Simulation summary

r²SCAN with spin–orbit coupling gives tetragonal Ir2NiV [P4/mmm, #123] an orbital moments (spins along c, V) of -0.005 μB.

r²SCAN+rVV10 gives C8H8Br2O6 [P21/c] a mean Bader charge (C) of 0.42 e, a mean Bader charge (H) of 0.51 e, a mean Bader charge (O) of -1.24 e and a mean Bader charge (Br) of -0.03 e.